Simulation summary

With r²SCAN+rVV10, we obtain for 1L-BiOI in contact with NbSe2 an ideal work of separation (unrelaxed) of 0.241 J/m2, an interfacial spacing of 3.56 angstrom, a work function Φ of the contact of 5.78 eV and a vacuum level (VL) shift due to the added sheet of -0.141 eV.